| Compound | Space group | Functional | Result |
|---|---|---|---|
| ZnSnO2 | P4/nmm | LDA | unit-cell volume (Z = 2) 113.6 Å³ |
| Pb4SSe3 | P4/mmm | r²SCAN | unit-cell volume (8 atoms) 230.4 Å³ |
| BaPtP | P213 | PBEsol | unit-cell volume (12 atoms) 277.7 Å³ |
| In5Ga3Se5S3 | Pm | SevenNet-0+D3(BJ) (machine-learned potential) | unit-cell volume 427.6 Å³; number of formula units Z 1 |
| Co2Hf3Ge4 | C2/m | PBEsol | unit-cell volume (18 atoms) 282.4 Å³; volume per atom 15.69 Å³ |
| In3AlP2Sb2 | P3m1 | LAK | unit-cell volume 241.5 Å³; number of atoms in the cell 8 |
| Na2ScF5 | Cmcm | r²SCAN | unit-cell volume (Z = 4) 497.9 Å³ |
| NiIn4 | Im-3m | r²SCAN | unit-cell volume 228.1 Å³; number of atoms in the cell 10; volume per atom 22.81 Å³ |